tetragonal BaAuZn2Al (I4mm) by DFT (r2SCAN) → average Bader charge of Ba 1.26 e, average Bader charge of Au -1.34 e, average Bader charge of Zn -0.29 e, average Bader charge of Al 0.65 e
triclinic Ti6O7 (P-1) by r2SCAN+U → partial DOS of Ti 3d states at EF per eV and Ti atom 0.39, partial DOS of O 2p states at EF per eV and O atom 0.042
ZnAl2Se2S2 (C2), electrons by HSE06 + spin-orbit coupling → thermoelectric power at 300 K and a carrier density of 1e+18 cm⁻³ -339 μV/K, thermoelectric power at 300 K and a carrier density of 1e+19 cm⁻³ -158 μV/K, thermoelectric power at 300 K and a carrier density of 1e+20 cm⁻³ -55 μV/K
orthorhombic LaCo2Ga5 (Immm) by DFT (r2SCAN) → shear modulus G 50 GPa, Young's modulus E 127 GPa
cubic LiAlCr4Te8 (F-43m) by r2SCAN+rVV10 → second-order elastic constant C11 74.5 GPa, second-order elastic constant C12 39.3 GPa, second-order elastic constant C44 29.1 GPa
tetragonal Mn4GaC (I422) by DFT (r2SCAN) (remark: not the ground state; doubtful) → minimum optical phonon frequency ω_min at the Γ point (imaginary modes negative) -101.1 cm-1
orthorhombic TiIrSi (Pnma), Li substitutional on Ti, 1/8 substitution by HSEsol → D(E) averaged from about 0.4 eV below to about 0.4 eV above EF 0.425 states/eV per atom
orthorhombic OsB2 (Pmmn) by DFT (r2SCAN) → occupation n_5d per Os atom 6.7, occupied Os 5d band center relative to the Fermi level -4.70 eV, occupation n_2p per B atom 2.4, occupied B 2p band center relative to the Fermi level -6.25 eV
stannite copper cadmium germanium sulfide, (110) surface, top layer half a plane of Cu, then S by DFT (r2SCAN) → calculated band gap energy at the crystal face 0.76 eV
Ca2RhIr3Ge4 (P-4m2) by DFT (r2SCAN) → occupation n_4p per Ge atom 2.9, occupied Ge 4p band center relative to the Fermi level -4.06 eV
hexagonal Ti6Ge2Pt (P-62m) by PET-MAD-S 1.6 (machine-learned potential) → Voigt–Reuss–Hill shear modulus 62.74 GPa, E_Hill 162.2 GPa, elastic stiffness c11 219.8 GPa, elastic stiffness c12 88.72 GPa, elastic stiffness c13 103.5 GPa, elastic stiffness c33 155.3 GPa
rhombohedral ordered In1.5Ga0.5S1.5Se1.5 (R3), (0001) in-plane biaxial strain of -3% by SOGGA → minimum optical phonon frequency ω_min at the Γ point (imaginary modes negative) 43.06 cm-1
CdSn4Te5 (R-3m) by r2SCAN+rVV10 → crystallographic density Dx 6.60 g/cm3, E_hull (compound itself excluded from the hull) 25 meV per atom, cohesive energy Ec 3.08 eV atom⁻¹, total DOS at the Fermi energy 0.01 per eV per atom
Cs2KCrF6 (Fm-3m) by DFT-PBEsol → E_Hill 46.96 GPa, elastic stiffness c11 77.60 GPa, elastic stiffness c12 20.43 GPa, largest local magnetic moment (spin contribution) 2.695 μ_B
monoclinic hafnium oxide, S substitutional on O next to a Sn substitutional on Hf by hybrid DFT (HSE06) (remark: S_O–Sn_Hf(+8) has rearranged away from the named sites; the host may rearrange around S_O–Sn_Hf(+8); S_O–Sn_Hf(+8) may not be converged; the host may rearrange around S_O–Sn_Hf(+6); S_O–Sn_Hf(+6) may not be converged; a level of S_O–Sn_Hf may be missing) → (+8/+6) thermodynamic transition level above the valence band edge 0.28 eV, (+8/+6) thermodynamic transition level below the conduction band edge 5.40 eV
trigonal ordered Sr0.5Ca0.5AgGa (P-3m1) by DFT-PBEsol → formation energy from the elements -0.39 eV atom⁻¹
I41md NbP(001) on Pm-3m SrTl(110) by r2SCAN+rVV10 → shortest interatomic distance across the interface 2.92 Å
K2Na(NH2)3 (P42/m) by DFT (r2SCAN) → compression modulus 18 GPa
monoclinic TlGe3SbTe5 (Cm) by r2SCAN+rVV10 → formation energy from the elements -0.10 eV atom⁻¹
Zr33.33O66.67 glass, S substitutional on Zr by hybrid DFT (HSE06) (remark: this method missed its lab check; a learned potential made the glass; often inside a band) → trap level σ over sites (vertical transition +1 → +2, energies from Ev) 0.23 eV
trigonal BaNiTeO6 (P312) by DFT (r2SCAN) → refractive index for light polarized perpendicular to the c axis 2.313, index of refraction for c-polarized light 1.861
tetragonal La8Ir5Pd (I-4) by DFT (r2SCAN) → average Bader charge of La 1.34 e, average Bader charge of Ir -1.86 e, average Bader charge of Pd -1.42 e
Cu3CrTe2S2 (Cmm2) by DFT (r2SCAN) → size of the spin moment per chromium atom with spin-orbit interaction included 1.92 μ_B
orthorhombic Ni2RhP (Cmcm) by DFT (r2SCAN) → spectral width of the hyperbolic regime 0.00 eV, absorptive part ε2 of the interband dielectric function averaged from 800 to 2500 nm 47